First-principles data

inverse Heusler Fe2CoSi [F-43m]
functional: LDA
magnetic moment per formula unit: 4.94 μB

Nb3V3O8 [Cm]
functional: r2SCAN+U
magnetic moment: 0.00 μB per formula unit

BaEu2SiO5 [I4/mcm]
functional: r2SCAN
total magnetic moment per formula unit: 14.00 μB

Ba3SrMn2O6 [Cc]
functional: r2SCAN
net magnetic moment per formula unit: 0.00 μB

LaCo3Rh2 [Cmmm]
functional: PBEsol
remark: another spin order may be lower
total spin moment per formula unit: 5.35 μB

TlCrTeO6 [P-31c]
functional: r2SCAN
total spin moment: 0.00 μB per formula unit

Fe2Cu3Ge [P63/mmc]
functional: PBEsol
remark: another spin order may be lower
total spin moment per formula unit: 5.03 μB

V12CoSn3 [Pmmm]
functional: r2SCAN
total magnetic moment per formula unit: 0.00 μB

HoCu4Cd [F-43m]
functional: r2SCAN
remark: 4f moments left out
magnetic moment: 0.00 μB/formula unit

LaYGa2O6 [Pmc21]
functional: r2SCAN
total magnetic moment: 0.00 μB/formula unit

SrFe2F6 [Fddd]
functional: r2SCAN+U
total spin moment: 8.00 μB per formula unit

Fe3Al2Pb [P-6m2]
functional: HSE06
remark: another spin order may be lower
total spin moment per formula unit: 7.42 μB

Fe2Rh4InGa [P4/mmm]
functional: LDA
total spin moment per formula unit: 8.16 μB

Li15Cu8Sn6 [Fm-3m]
functional: r2SCAN
total magnetic moment: 0.00 μB per formula unit

Fe3Rh [Pm-3m]
functional: LDA
remark: not the ground state
net moment per formula unit: 0.00 μB

BaB2O3F2 [P31m]
functional: r2SCAN
total magnetic moment: 0.00 μB per formula unit